Simulation summary

crystal, symmetry, system, experiment, functional, remark, formation energy [eV/atom]
Ca2Pt6BP, "Pmmn, No. 59", -, -, r²SCAN, -, -0.84
Li4IrTcO6, "C2, No. 5", -, -, r²SCAN, -, -1.78
Sm2PdP2, P63/mmc, -, -, r²SCAN, -, -1.57
Heusler Pd2HfAl, -, -, -, AM05, -, -0.83
Ti2Pt6B, "Fm-3m, No. 225", -, -, AM05, doubtful: it includes the strain energy of another functional's geometry, -0.58
TiV2O4, "Fd-3m, No. 227", -, -, PBE0, -, -2.88
Cs6ZnTl6Sn6, "R-3, No. 148", -, -, GGA-PBEsol, -, -0.20
Ba2PdAs3, "Fmmm, No. 69", -, -, r2SCAN+rVV10, -, -1.01
Zn1.167Ni1.833V2O8, "Cmce, No. 64", configurationally random alloy, -, r2SCAN+U, -, -1.97
Ta2NbMo8, "C2/m, No. 12", -, -, r²SCAN, -, -0.11
Mg7Pb, "P-6m2, No. 187", -, -, GGA-PBEsol, -, -0.03
open-framework silicon (Si24), "Cmcm, No. 63", -, -, r²SCAN, -, 0.05
In8SnBi6, R-3, -, -, r2SCAN+rVV10, -, 0.05
MgZn3Po4, "P-43m, No. 215", -, -, GGA-PBEsol, -, -0.24
BaCO3, R-3c, -, "BaCO3 (witherite, Pnma): formation enthalpy -1213 kJ/mol, or -2.5144 eV/atom", r2SCAN+rVV10, -, -2.40
Ta3Ru3Ga2, "R3m, No. 160", -, -, GGA-PBEsol, -, -0.30